Mo₄ReS₉Te (Cm, No. 8); mBEEF; total magnetic moment per formula unit 0.42 μB